Calculated properties

r2SCAN+rVV10 run on Na3PuCl8 in P2 finished: unit cell volume (12 atoms) = 336.6 Å³, volume per atom = 28.05 Å³
r2SCAN meta-GGA run on Ir3Zn in P-6m2 finished: unit cell volume (Z = 1) = 56.16 Å³
rigid-ion Morse (force field) run on Ti3GeO8 in Cmmm finished: conventional cell volume (Z = 2) = 244.6 Å³
r2SCAN+rVV10 run on La2GeTe in R-3m finished: unit cell volume (hexagonal axes) = 390.6 Å³, number of atoms in the cell = 12
DFT-LDA run on NaHf2Cl6 in P-31m finished: unit-cell volume (9 atoms) = 203.3 Å³
MACE-MPA-0 (machine-learned potential) run on CoNiAu2Sn8 in Cmmm finished: unit cell volume = 560.6 Å³, number of atoms in the cell = 24
MACE-MPA-0+D3(BJ) (machine-learned potential) run on ordered Sb2S1.5Te1.5 in R3m finished: conventional cell volume (hexagonal axes) = 826.3 Å³, number of atoms in the cell = 30, volume per atom = 27.54 Å³
GGA-PBEsol run on InGa2 in Fd-3m finished: conventional cell volume (Z = 8) = 496.6 Å³
LAK run on A15 Nb3Te finished: cell volume = 154.0 Å³, number of formula units Z = 2, volume per atom = 19.25 Å³
r2SCAN+rVV10 run on Be2SbO2 in P21/c finished: volume of the unit cell (20 atoms) = 302.0 Å³
PET-MAD-S 1.6 (machine-learned potential) run on CsGeBrI2 in P4/mmm finished: cell volume (5 atoms) = 195.9 Å³
r2SCAN meta-GGA run on TaMoInC in P-6m2 finished: volume of the conventional unit cell = 121.2 Å³, number of atoms in the cell = 8